Calculated properties

Crystal & Symmetry & Method & Resistivity–mean free path product along the worst axis [×10⁻¹⁶ Ω m²] \\
\hline
Y$_{6}$Ni$_{2}$Sb & Immm, #71 & r2SCAN meta-GGA & 42.2 \\